Calculated properties

PET-OMat-S (machine-learned potential) predicts that In3Te2S2 (space group C2/m) has a volume of the conventional unit cell of 385.8 Å³ and a number of atoms in the cell of 14.

PET-OMAD-S (machine-learned potential) predicts that Ga2Al3N3P2 (space group R3m) has a volume of the conventional unit cell (hexagonal axes) of 422.8 Å³ and a number of formula units Z of 3.

r2SCAN predicts that ZnMn$_2$S$_4$ (space group Fd$\bar{3}$m) has a conventional cell volume (Z = 8) of 1034 Å³.

PBEsol gives Pb3VO5 (space group I4/mcm) a unit cell volume (Z = 4) of 571.0 Å³ and a volume per atom of 15.86 Å³.